Calculated properties

ordered Cs₀.₂₅Rb₀.₇₅Br (Pm-3m, no. 221) by LDA => ΔE_mix vs. Fm-3m RbBr and Fm-3m CsBr 10.25 meV/atom
ordered Cs₀.₇₅Rb₀.₂₅Br (Pm-3m, no. 221) by r2SCAN0 (remark: doubtful: it includes the strain energy of another functional's geometry) => ΔE_mix vs. Fm-3m RbBr and Fm-3m CsBr 8.810 meV/atom